Simulation summary

Co$_{2}$MoTa (Pmmm, No. 47) / PBEsol / softest optical mode frequency at q = 0 (negative if unstable): 81.35 cm⁻¹ / λ$_{ep}$: 0.708 / mean free path l$_{e}$ of conduction electrons at room temperature: 4.676 nm
Al$_{2}$CdMn (I4/mmm, No. 139) / MACE-MPA-0 (machine-learned potential) (remark: not the ground state) / softest optical mode frequency at q = 0 (negative if unstable): 90.32 cm⁻¹
Ba2STe (R3m) / r2SCAN / softest optical mode frequency at q = 0 (negative if unstable): 67.26 cm⁻¹ / mean κ$_{lat}$ (T = 300 K): 2.525 W/mK / lattice thermal conductivity κ$_{⊥}$ (normal to c) at room temperature: 2.513 W/mK / lattice thermal conductivity parallel to c (300 K): 2.550 W/mK / lattice thermal conductivity (κ$_{xx}$ + κ$_{yy}$ + κ$_{zz}$)/3 at room temperature with one isotope per element: 2.547 W/mK
In2Ga2P3As (R3m) / r2SCAN / softest optical mode frequency at q = 0 (negative if unstable): 41.10 cm⁻¹
GaSnTi$_{4}$ (C2/m, No. 12) / PBEsol / softest optical mode frequency at q = 0 (negative if unstable): 104.7 cm⁻¹ / λ$_{ep}$: 0.264 / mean free path l$_{e}$ of conduction electrons at room temperature: 5.448 nm
CaF$_{6}$Mn (R$\bar{3}$, No. 148), +0.5% biaxial strain in the (0001) plane / HSE06 / softest optical mode frequency at q = 0 (negative if unstable): 53.41 cm⁻¹
AgCaClSe (R$\bar{3}$m, No. 166), +3% biaxial strain in the (0001) plane / r²SCAN+D3(BJ) / softest optical mode frequency at q = 0 (negative if unstable): 47.12 cm⁻¹
Mn$_{6}$SSe$_{2}$Te$_{3}$ (Pm, No. 6) / r2SCAN (remark: not the ground state) / softest optical mode frequency at q = 0 (negative if unstable): 34.81 cm⁻¹
1T-Se$_{2}$V (P$\bar{3}$m1, No. 164), -2% uniaxial strain along [0001] / HSE06+D3(BJ) / softest optical mode frequency at q = 0 (negative if unstable): 156.1 cm⁻¹
Si3Ge2Sn (I-4m2), -2.4% uniaxial strain along [001] / PET-MAD-S 1.6 (machine-learned potential) / softest optical mode frequency at q = 0 (negative if unstable): 69.61 cm⁻¹ / mean κ$_{lat}$ (T = 300 K): 26.39 W/mK / lattice thermal conductivity κ$_{⊥}$ (normal to c) at room temperature: 31.97 W/mK / lattice thermal conductivity (κ$_{xx}$ + κ$_{yy}$ + κ$_{zz}$)/3 at room temperature with one isotope per element: 29.14 W/mK
NOSb (Cc, No. 9), +1% biaxial strain in the (001) plane, other dimensions held / BEEF-vdW / softest optical mode frequency at q = 0 (negative if unstable): 126.0 cm⁻¹
Al$_{5}$AsN$_{2}$P$_{2}$ (I$\bar{4}$m2, No. 119) / PBEsol / softest optical mode frequency at q = 0 (negative if unstable): 74.26 cm⁻¹ / mean electronic dielectric constant ε$_{∞}$: 8.198 / orientationally averaged refractive index in the long-wavelength limit: 2.863